r2SCAN0 gives AlCs3O3 (P2_1/c) a formation enthalpy of -2.08 eV atom⁻¹.
r2SCAN+U gives CaLaMnO6Ti (Pc) a mean atomic volume of 11.7 Å^3/atom.